Within MS2, Sn2Cu [Fm-3m] is found to have a unit-cell volume of 258.3 Å³, a number of formula units Z of 4 and a volume per atom of 21.53 Å³.
Within PBE, YHBr [R-3m] is found to have a unit-cell volume (hexagonal axes, Z = 6) of 407.3 Å³.
Within r²SCAN, Rh10BP4 [R-3m] is found to have a unit-cell volume (hexagonal axes) of 609.3 Å³, a number of atoms in the cell of 45 and a volume per atom of 13.54 Å³.
Within PBE, Sr2Ge2As3Cl3 [Cm] is found to have a unit-cell volume (20 atoms) of 560.0 Å³ and a volume per atom of 28.00 Å³.
MgCdZnTeSe2 [Pm] was studied in PBEsol, where its unit-cell volume equals 329.7 Å³ and its number of formula units Z equals 2.
Within SevenNet-l3i5 (machine-learned potential), Ru2Cu3 [R-3m] is found to have a unit-cell volume (hexagonal axes) of 195.3 Å³ and a number of formula units Z of 3.
MoO3 [R-3c] was studied in PET-OMat-S (machine-learned potential), where its unit-cell volume (hexagonal axes, Z = 6) equals 325.4 Å³.
Within r²SCAN+D3(BJ)-ATM, C10H12As2O4 [P-1] is found to have a unit-cell volume (28 atoms) of 303.6 Å³.
LiFeO2 [P-4m2] was studied in PBE, where its unit-cell volume (Z = 1) equals 43.84 Å³.
KInO2 [R3m] was studied in r²SCAN, where its unit-cell volume (hexagonal axes) equals 175.7 Å³ and its number of formula units Z equals 3.
IrBe2 [I4/mmm] was studied in r²SCAN, where its unit-cell volume (Z = 2) equals 60.30 Å³ and its volume per atom equals 10.05 Å³.
CdIn [Pmmn] was studied in PBEsol, where its unit-cell volume (4 atoms) equals 91.81 Å³.
Within r²SCAN, HfTiFe4 [F-43m] (remark: doubtful) is found to have a unit-cell volume of 333.5 Å³ and a number of formula units Z of 4.
Within PBEsol, Ga3PBiSb [Cm] is found to have a unit-cell volume of 315.8 Å³ and a number of formula units Z of 2.
Within r²SCAN, V3Pt [P4/mmm] is found to have a unit-cell volume (Z = 1) of 55.40 Å³ and a volume per atom of 13.85 Å³.
wurtzite AlN [P63mc] was studied in PBE, where its unit-cell volume equals 42.50 Å³ and its number of atoms in the cell equals 4.
Within optB88-vdW, Ruddlesden-Popper Ba2SnO4 [I4/mmm] is found to have a unit-cell volume (Z = 2) of 233.3 Å³.
Within PBEsol, cubic EuTiO3 is found to have a unit-cell volume (Z = 1) of 58.35 Å³.
chalcopyrite CdSiAs2 [I-42d] was studied in PET-OMat-S+D3(BJ) (machine-learned potential), where its unit-cell volume (16 atoms) equals 381.4 Å³.
HgMg4ZnS4Se2 [Cm] was studied in PET-OMAD-S (machine-learned potential), where its unit-cell volume equals 563.5 Å³ and its number of formula units Z equals 2.
Y2NS [P63/mmc] was studied in PBEsol, where its unit-cell volume equals 138.6 Å³ and its number of atoms in the cell equals 8.
CoNiP [P4/nmm] was studied in r²SCAN, where its unit-cell volume equals 65.68 Å³, its number of atoms in the cell equals 6 and its volume per atom equals 10.95 Å³.
Within r²SCAN, Li2ZnBr3Cl [Cm] is found to have a unit-cell volume of 366.3 Å³ and a number of formula units Z of 2.
Bi2Sb2S3Te3 [Cm] was studied in PET-OMat-S+D3(BJ) (machine-learned potential), where its unit-cell volume equals 573.3 Å³ and its number of formula units Z equals 2.